Simulation summary

At the HSE level, ZnO [P3m1] shows an optical permittivity ε_opt of 3.75, a real part of the refractive index of 1.94, a linear birefringence of 0.011, a reflectance in the transparent region below the gap of 0.102 and an electronic polarizability α_e of 2.70 Å³ per formula unit. When ZnO (P63mc) is measured, the electronic permittivity is 3.7. When ZnO (zincite, P63mc) is measured, the refractive index is 2.013 (at 589 nm) and the size of the birefringence is 0.016 (at 589 nm, natural crystal, 99.63% ZnO).